| formula | symmetry | system | functional | third- to second-order force ratio F3/F2 in percent at classical thermal displacements | % of heat-carrying phonon scattering from 4ph processes | percentage contribution of tunneling to thermal conductivity |
|---|---|---|---|---|---|---|
| InAl2F9 | P321 | at 300 K | r2SCAN | 17 | 10 | 12 |
| K₂Se₃ | Cmc2₁ | temp. 300 K | r2SCAN+rVV10 | 27 | 9 | 14 |
| MnIrS₃ | R3̄ | temp. 600 K | r2SCAN | 22 | 7 | 6 |
| Rb₂NaRhCl₆ | P3̄m1 | temp. 300 K | r2SCAN+rVV10 | 23 | 16 | 17 |
| Ag₂Zn₂TeO₆ | C2/m | temp. 300 K | r2SCAN | 16 | 17 | 6 |
| NiPtSi₂ | P2₁/m | temp. 600 K | r2SCAN | 25 | 9 | 6 |
| Sr₃ZnON₂ | P4/mmm | temp. 300 K | r2SCAN | 19 | 11 | 4 |
| HfZrGe₂O₈ | I4̄m2 | temp. 300 K | r2SCAN | 13 | 4 | 4 |